formula & method & remark & electron barrier [eV] & hole barrier [eV] \\
\hline
Ti(10-10) on CaTiSiO5(100) & r²SCAN+rVV10 with HSE06 band edges & this method failed a lab check: a barrier's change between two metals on one substrate & 0.33 & 4.41 \\
Au2Bi on ZnO(000-1) & r²SCAN with HSE06 band edges & this method failed its lab check & 0.17 & 2.33 \\
Sr(10-11) on Y6WO12(11-20) & r²SCAN+rVV10 with HSE06 band edges & this method failed a lab check: a barrier's change between two metals on one substrate & 0.266 & 4.15 \\
Au(111) on AlPO4(0001) & r²SCAN+rVV10 with HSE06 band edges & this method failed a lab check: a barrier's change between two metals on one substrate & 3.97 & 3.87 \\